Crystal, Symmetry, Functional, Result
lead(II) metavanadate, C222, DFT-r2SCAN, cell volume V 797.9 Å³; number of atoms in the cell 54
CuAgHgSnS4, I-4, PBEsol+D3(BJ), cell volume V 347.5 Å³; number of atoms in the cell 16
FeMoO4, P-1, DFT-r2SCAN, unit cell volume 319.7 Å³; number of formula units Z 4
YSbO4, P2/c, DFT-r2SCAN, unit cell volume (Z = 2) 151.4 Å³
Zn2CoMn9N12, P3m1, DFT-r2SCAN, volume of the conventional unit cell 262.6 Å³; number of formula units Z 1
PbSi2CGe2, P3m1, PET-OMAD-S (machine-learned potential), cell volume (Z = 1) 110.4 Å³
Ta3CuAl2, P2/m, PET-OMat-S (machine-learned potential), volume of the unit cell (6 atoms) 97.46 Å³
MnZnCl2, C2/m, DFT-PBEsol, unit cell volume 193.9 Å³; number of formula units Z 2; volume per atom 24.23 Å³